crystal & space group & case & method & remark & result \\
\hline
trigonal tantalum hemicarbide (0001) covered by cubic palladium(111), lattice match 2 & - & - & r2SCAN+rVV10 & - & work per unit area to separate the interface into two free surfaces 5.67 J/m^2; shortest film–substrate distance 2.47 angstrom; Φ(Pd) − Φ(Ta2C) 0.305 eV \\
Ba3SrMg2Si4O14 & Cm & - & r2SCAN & - & heat capacity per unit mass at constant volume and 298 K 0.478 J/(g K) \\
Bi1 Pd6 Se2 & I4mm & - & r2SCAN & - & σ_abs/V for a small spherical nanoparticle in water at λ = 400–700 nm 22 μm²/μm³; σ_abs/V for a small spherical nanoparticle in water at λ = 700–1350 nm 5.2 μm²/μm³ \\
O6 W1 Y2 & P4_2/mnm & - & r2SCAN & - & bulk modulus B 176 GPa \\
Ga2 O8 Sb1 Ta1 & Cmmm & - & r2SCAN & - & hole effective mass along the a axis 1.6 m₀; hole effective mass along the b axis 1.8 m₀; hole mass parallel to the c-axis 1.8 m₀ \\
C12H16FNO5 & P21 & - & r2SCAN+rVV10 & - & average Bader volume per C atom 8.3 Å^3; average Bader volume per H atom 5.1 Å^3; average Bader volume per O atom 14.6 Å^3; average Bader volume per N atom 14.0 Å^3; average Bader volume per F atom 17.6 Å^3 \\
Mg1 S2 Sr1 & Pmmn & - & HSE06 & - & formation energy -1.85 eV per atom \\
ordered Sr0.2Ca0.8O & C2/m & ε_biax = -0.8% in the (001) plane & HISS & - & theoretical band gap 5.99 eV \\
beta-Cs2SO4 & - & - & r2SCAN0 & the highest polar mode's & TO phonon frequency at Γ 1187 cm^-1 \\
K1 O6 Sb1 W1 & Ima2 & - & r2SCAN & - & V/N 15.2 A^3/atom \\
BaCu6Ge2 & P4/mmm & - & r2SCAN & - & ε2^inter(3 eV) 6.0; ε2^inter(5 eV) 6.4 \\
MgVAsO2F8 & Cm & - & r2SCAN+D3(BJ) & - & mass per unit volume 3.083 g/cm^3; average nearest-neighbour interatomic distance 1.740 angstrom; unit-cell parameter a 8.390 angstrom; b lattice parameter 6.259 angstrom; lattice parameter c 7.727 angstrom; angle between the a and c axes of the conventional cell 117.5 ° \\
Ca2AuIn8 & P4/mmm & - & r2SCAN & - & reflectance at a wavelength of 450 nm 74 %; reflectance at a wavelength of 550 nm 75 %; reflectance at a wavelength of 633 nm 78 %; reflectance at a wavelength of 650 nm 78 % \\
Cu6BiSbSe8 & Amm2 & +2.4% biaxial strain in the (001) plane & PBEsol & - & theoretical band gap 0.00 eV \\
Cu1 O1 Sc3 & Cmcm & - & r2SCAN & - & mean on-site force constant Φii of Sc 125 N/m; mean on-site force constant Φii of Cu 73 N/m; mean on-site force constant Φii of O 112 N/m \\
Al1 Ni4 P1 Se4 & R3m & - & r2SCAN+rVV10 & - & formation energy -0.48 eV per atom \\
Sr2V0.75Fe0.25O4 & I4/mmm & random substitutional alloy & r2SCAN+U & One of its two starts of the spins gave no result, and may have been far lower, so its energies are only upper limits & mean nearest-neighbour V–O distance 1.92 angstrom; mean nearest-neighbour Fe–O distance 2.01 angstrom \\
Cs3 Dy1 S6 Tb2 & C2/m & Ba dopant on a Cs site (BaCs), 4g (0, 0.33, 0) & HSE06 & 4f levels left out & charge-state transition level (+/0) referenced to the VBM 2.95 eV; charge-state transition level (+/0) under the CBM 0.05 eV \\
Cd2 O1 S1 & Pnma & Cu dopant on a Cd site (CuCd) (4-fold site), site fraction 1/16 & r2SCAN+D4 & - & net spin magnetization integrated over the cell 1 Bohr magnetons; maximum spin magnetic moment on a single atom 0.510 Bohr magnetons \\
As1 Ca2 N1 Zn1 & P2_1/m & - & r2SCAN & - & formation energy -1.05 eV per atom \\
Sr2HfRuO6 & I4/m & - & r2SCAN & - & local magnetic moment on Ru 1.13 Bohr magnetons \\
As2 O6 Sr1 & P-31m & electrons as charge carriers & HSE06 + SOC & - & Seebeck coefficient S at room temperature and doping concentration 1e+18 cm⁻³ -394 μV/K; Seebeck coefficient S at room temperature and doping concentration 1e+19 cm⁻³ -204 μV/K; Seebeck coefficient S at room temperature and doping concentration 1e+20 cm⁻³ -64 μV/K \\
a-Al0.5Ti0.5O1.27N0.32 on gallium nitride & - & - & dielectric-dependent PBE0 & a learned potential made the glass & theoretical gate dielectric bandgap 4.30 eV \\
Hf3 Rh5 & Cmmm & - & r2SCAN & - & average Bader volume per Hf atom 12.4 Å^3; average Bader volume per Rh atom 18.3 Å^3 \\